Computed values

r²SCAN predicts that Sc4InSnN2 [P-6m2] has an average Bader volume of Sc of 10.9 Å^3, an average Bader volume of In of 31.5 Å^3, an average Bader volume of Sn of 30.7 Å^3 and an average Bader volume of N of 15.2 Å^3.